{"compound": "ordered Mg0.75Zn0.25O", "space_group": "P4/mmm", "system": "-2.4% biaxial strain parallel to (001)", "method": "DFT-PBEsol", "volume [Å³ per atom]": 9}
{"compound": "LiNiP3O9", "space_group": "R3", "method": "r2SCAN+U", "theoretical least direct gap [eV]": 5.12}
{"compound": "ordered Sc0.25Ga0.25Al0.5N", "space_group": "P-42m", "system": "ε_biax = +3.6% in the (001) plane, all other strains zero", "method": "DFT-HSE06", "theoretical band gap [eV]": 3.9}
{"compound": "Pt6Se5STe6", "space_group": "P31m", "method": "PBE+D3(BJ)", "volume [Å³ per atom]": 22}